Calculated properties

monoclinic AcK2O4Sr (space group No. 10) by r2SCAN => N(E_F) with SOC 0.39 per eV per atom